Computed values

Ni2PdF6 (nickel palladium fluoride) (#162)
functional: HSE
computed smallest direct gap: 4.14 eV

Cd4Zn2S5Se (#156), neutral v_Cd (site 4 of 4), 36-atom host supercell
functional: DFT-LDA
largest local magnetic moment (spin contribution): 0.000 Bohr magnetons

K2Sn4SeS7 (P1), +3% biaxial strain in the (010) plane
functional: EV93
computed Eg (direct): 2.246 eV

La2Pt4GaSi3 (lanthanum platinum gallium silicide) (#115)
functional: r²SCAN
shear elastic modulus: 48.2 GPa
Young modulus: 130 GPa
lateral contraction ratio ν: 0.35
density ρ: 10.8 g/cc
K: 148 GPa
universal elastic anisotropy (AU): 1.4

Hf2AsP (#160), Zr_Hf (site 2 of 2), substitution level 1/26
functional: r²SCAN
mean density of states in a window of roughly ±0.4 eV centred on EF: 0.180 states/eV per atom

Cu2Zn(SO3)2·2H2O (#14)
functional: r²SCAN
distance to the convex hull: 89 meV per atom
cohesive energy of the solid: 3.87 eV/atom
density ρ: 3.67 g/cc

BaGeF6 (R-3m)
functional: r²SCAN
bulk modulus: 60 GPa

Ni8Al2Si (nickel aluminum silicide) (#139), (114) surface plane, NM calculation
functional: r²SCAN
vacuum work function: 4.83 eV

Ca3Ni4Si4 (I-43m)
functional: r²SCAN
total e–ph coupling constant: 0.37
proportion of the total e-ph coupling strength λ carried by the three lowest-lying branches: 11 %
Tc: 0.20 K
Tc (anisotropic): 0.23 K
superconducting transition temperature from the McMillan formula: 0.22 K
Allen-Dynes superconducting critical temperature: 0.23 K

PtS2 (platinum disulfide) (#166), electrons
functional: HSE06+SOC
Seebeck coefficient α for a doping density of 1e+18/cm³ at 600 K: -670 μV K⁻¹
Seebeck coefficient α for a doping density of 1e+19/cm³ at 600 K: -472 μV K⁻¹
Seebeck coefficient α for a doping density of 1e+20/cm³ at 600 K: -282 μV K⁻¹
Seebeck coefficient α for a doping density of 1e+21/cm³ at 600 K: -139 μV K⁻¹

C5H12MgN2O9 (#2)
functional: HSE
computed smallest direct gap: 3.80 eV
computed Eg (with SOC): 3.79 eV

RbLiNpBr6 (P-31c)
functional: r2SCAN+U
zz component of the Rb electric-field-gradient tensor in its principal axis system: -1.97 ×10²¹ V/m²
EFG asymmetry parameter η at the Rb site: 0.00
magnitude of the Rb quadrupole coupling constant: 6.37 MHz
frequency of the uppermost Rb NQR line: 3.19 MHz
zz component of the Li electric-field-gradient tensor in its principal axis system: 0.00 ×10²¹ V/m²
zz component of the Br electric-field-gradient tensor in its principal axis system: 10.8 ×10²¹ V/m²